Simulation summary

formula  space group  case  functional  remark  highest power factor over relaxation time (300 K) [×10¹⁰ W/(m K² s)]  highest power factor over relaxation time (600 K) [×10¹⁰ W/(m K² s)]  highest power factor over relaxation time (900 K) [×10¹⁰ W/(m K² s)]
Cs4PbCl6  R-3c  holes  r²SCAN+SOC  The holes are so heavy that they may hop rather than move in bands, which the calculation assumes  5.6  4.8  3.8
Sn₇TiO₁₆  Immm  electrons  r²SCAN+SOC  -  2.5  6.7  12